Simulation summary

Al2Te5 (Cmc21) by DFT-LDA → cell volume V 872.8 Å³, number of formula units Z 4
Sc6N5 (C2/m) by DFT-LDA → cell volume V 263.1 Å³, number of formula units Z 2, volume per atom 11.96 Å³
IrPtAl₂ (P4/mmm, tetragonal) by GGA-PBEsol → cell volume V 55.45 Å³, number of formula units Z 1, volume per atom 13.86 Å³
Li₂MgH₄ (I4/mmm, tetragonal) by r²SCAN → cell volume V (14 atoms) 132.4 Å³
RbZn₂(BO₃)Cl₂ (R32, rhombohedral) by HSE → cell volume V (hexagonal axes) 595.1 Å³, number of formula units Z 3
Ca₆Ga₂O (Fm-3m, cubic) by GGA-PBEsol → cell volume V 900.5 Å³, number of formula units Z 4
SnSiO₄ (I4₁/amd, tetragonal) by HSE → cell volume V 252.5 Å³, number of formula units Z 4, volume per atom 10.52 Å³
Ca2AgTaO6 (P21/m) by r²SCAN → cell volume V (Z = 2) 257.8 Å³, volume per atom 12.89 Å³
YSn₂N₃ (I4/mmm, tetragonal) by PET-MAD-S 1.6 (machine-learned potential) → cell volume V (12 atoms) 168.3 Å³
AlGaS2Se (Cc) by PET-OMat-S (machine-learned potential) → cell volume V (Z = 4) 510.3 Å³
NaTl₂MnF₆ (I4/mmm, tetragonal) by PBE+U → cell volume V (Z = 2) 322.4 Å³
WGeSi (F222, orthorhombic) by SevenNet-l3i5 (machine-learned potential) (remark: doubtful: it relaxed to a cell whose proportions differ from the given one's by over 8%) → cell volume V 354.3 Å³, number of atoms in the cell 24, volume per atom 14.76 Å³
Li₂BeCl₄ (P-3m1, trigonal) by r²SCAN0 → cell volume V (Z = 2) 261.5 Å³